Computed values

r²SCAN run on monoclinic KBOF2 (P2_1/c, no. 14) finished: energy above hull (E_hull) = 0.0 meV per atom, cohesive energy per atom = 5.32 eV/atom, ρ = 2.61 g/cc; vs observed: KBOF2 (phase not stated): density 2.861 g/cm³ (X-ray)
r2SCAN+rVV10 run on monoclinic CsAsCl4 (P2_1, no. 4) finished: energy above hull (E_hull) = 58 meV per atom, cohesive energy per atom = 2.91 eV/atom, ρ = 3.07 g/cc
r²SCAN run on Li4SiSe4 (Cmcm) finished: energy above hull (E_hull) = 45 meV per atom, cohesive energy per atom = 3.48 eV/atom, ρ = 3.22 g/cc
r²SCAN run on orthorhombic Pb3O5 (Cmce, no. 64) finished: energy above hull (E_hull) = 53 meV per atom, cohesive energy per atom = 3.83 eV/atom, ρ = 9.55 g/cc, energy of formation including the spin-orbit interaction = -0.896 eV/atom
r2SCAN+rVV10 run on rhombohedral Rb2Na2CdP2 (R-3m, no. 166) finished: energy above hull (E_hull) = 60 meV per atom, cohesive energy per atom = 2.16 eV/atom, ρ = 2.82 g/cc
r2SCAN+rVV10 run on monoclinic N2SeS2O2 (C2/c, no. 15) finished: energy above hull (E_hull) = 361 meV per atom, cohesive energy per atom = 3.56 eV/atom, ρ = 2.77 g/cc
r2SCAN+rVV10 run on monoclinic Tl3La2HoS6 (C2/m, no. 12) (remark: 4f levels left out) finished: energy above hull (E_hull) = 16 meV per atom, ρ = 6.24 g/cc, energy of formation including the spin-orbit interaction = -1.697 eV/atom
r2SCAN+rVV10 run on monoclinic NaPdBr4 (P2_1/c, no. 14) finished: energy above hull (E_hull) = 37 meV per atom, cohesive energy per atom = 2.72 eV/atom, ρ = 4.64 g/cc
r2SCAN+rVV10 run on K2Pb2US6 (C2/m) finished: energy above hull (E_hull) = 39 meV per atom, cohesive energy per atom = 4.15 eV/atom, ρ = 4.79 g/cc, energy of formation including the spin-orbit interaction = -1.168 eV/atom
r²SCAN run on K2NbOF5 (I4) finished: energy above hull (E_hull) = 48 meV per atom, cohesive energy per atom = 4.93 eV/atom, ρ = 2.99 g/cc
r²SCAN run on half-Heusler ZrIrAs (F-43m) finished: energy above hull (E_hull) = 0.0 meV per atom, cohesive energy per atom = 6.29 eV/atom, ρ = 10.37 g/cc, energy of formation including the spin-orbit interaction = -1.050 eV/atom
r2SCAN+rVV10 run on monoclinic C9H10N2O4S (P2_1, no. 4) finished: energy above hull (E_hull) = 226 meV per atom, cohesive energy per atom = 4.83 eV/atom, ρ = 1.65 g/cc
r²SCAN run on ferruccite (sodium borofluoride) finished: energy above hull (E_hull) = 0.0 meV per atom, cohesive energy per atom = 4.98 eV/atom, ρ = 2.62 g/cc; vs observed: density 2.47 g/cm³ (orthorhombic)
r2SCAN+rVV10 run on monoclinic C18H14ClNO2 (P2_1, no. 4) finished: energy above hull (E_hull) = 287 meV per atom, cohesive energy per atom = 5.15 eV/atom, ρ = 1.43 g/cc
r2SCAN+rVV10 run on orthorhombic C12H12HoNaO12 (C222_1, no. 20) (remark: 4f levels left out) finished: energy above hull (E_hull) = 132 meV per atom, ρ = 2.36 g/cc
r²SCAN run on monoclinic Ag2ZnZr2F14 (C2/m, no. 12) finished: energy above hull (E_hull) = 7 meV per atom, cohesive energy per atom = 4.58 eV/atom, ρ = 4.42 g/cc
r2SCAN+U run on monoclinic LiMnTiO4 (C2/c, no. 15) finished: energy above hull (E_hull) = 27 meV per atom, ρ = 3.89 g/cc
r2SCAN+rVV10 run on rhombohedral Rb3K3SrI8 (R-3m, no. 166) finished: energy above hull (E_hull) = 13 meV per atom, cohesive energy per atom = 3.00 eV/atom, ρ = 3.39 g/cc, energy of formation including the spin-orbit interaction = -1.729 eV/atom
r2SCAN+rVV10 run on Tl2HgZnCl6 (C2/m) finished: energy above hull (E_hull) = 39 meV per atom, cohesive energy per atom = 2.65 eV/atom, ρ = 5.71 g/cc, energy of formation including the spin-orbit interaction = -1.112 eV/atom
r2SCAN+rVV10 run on triclinic C10H8N14O10 (P-1, no. 2) finished: energy above hull (E_hull) = 553 meV per atom, cohesive energy per atom = 4.65 eV/atom, ρ = 1.91 g/cc
r2SCAN+rVV10 run on orthorhombic Sr2ZnSbAs (Cmc2_1, no. 36) finished: energy above hull (E_hull) = 2 meV per atom, cohesive energy per atom = 3.37 eV/atom, ρ = 4.90 g/cc, energy of formation including the spin-orbit interaction = -1.085 eV/atom
r²SCAN run on Eu3AuO6 (P-1) finished: energy above hull (E_hull) = 0.0 meV per atom, cohesive energy per atom = 5.17 eV/atom, ρ = 8.72 g/cc, energy of formation including the spin-orbit interaction = -2.501 eV/atom
r²SCAN run on vesignieite BaCu3V2O8(OH)2 (C2/m, no. 12) finished: energy above hull (E_hull) = 0.0 meV per atom, cohesive energy per atom = 4.98 eV/atom, ρ = 4.69 g/cc; vs observed: BaCu3V2O8(OH)2 (vesignieite): density 4.604 g/cm³ (single crystal, observed specific gravity)
r²SCAN run on LiYbO2 (I41/amd) finished: energy above hull (E_hull) = 14 meV per atom, cohesive energy per atom = 5.23 eV/atom, ρ = 7.35 g/cc, energy of formation including the spin-orbit interaction = -2.944 eV/atom
r2SCAN+rVV10 run on orthorhombic CsCuS4 (P2_12_12_1, no. 19) finished: energy above hull (E_hull) = 5 meV per atom, cohesive energy per atom = 3.42 eV/atom, ρ = 3.53 g/cc
r²SCAN run on monoclinic Ca2CmSbO6 (Pc, no. 7) finished: energy above hull (E_hull) = 0.0 meV per atom, cohesive energy per atom = 5.61 eV/atom, ρ = 6.77 g/cc, total magnetic moment = 7 μB per formula unit, energy of formation including the spin-orbit interaction = -2.848 eV/atom
r2SCAN+U run on hexagonal FeScO3 (P6_3cm, no. 185) finished: energy above hull (E_hull) = 23 meV per atom, ρ = 4.44 g/cc
r2SCAN+rVV10 run on hexagonal CsSmS2 (P6_3/mmc, no. 194) (remark: 4f levels left out) finished: energy above hull (E_hull) = 0.0 meV per atom, ρ = 4.83 g/cc
r²SCAN run on monoclinic Ca3Ce2ThN6 (C2/m, no. 12) finished: energy above hull (E_hull) = 8 meV per atom, cohesive energy per atom = 5.63 eV/atom, ρ = 6.16 g/cc, energy of formation including the spin-orbit interaction = -1.558 eV/atom
r²SCAN run on Na2ErBiS4 (P2/m) (remark: 4f levels left out) finished: energy above hull (E_hull) = 3 meV per atom, ρ = 4.96 g/cc, energy of formation including the spin-orbit interaction = -1.473 eV/atom
r2SCAN+U run on trigonal BiFeSbO6 (P-3, no. 147) finished: energy above hull (E_hull) = 55 meV per atom, ρ = 7.13 g/cc, energy of formation including the spin-orbit interaction = -1.432 eV/atom
r2SCAN+U run on cubic NaBa2PuO6 (Fm-3m, no. 225) finished: energy above hull (E_hull) = 12 meV per atom, ρ = 6.84 g/cc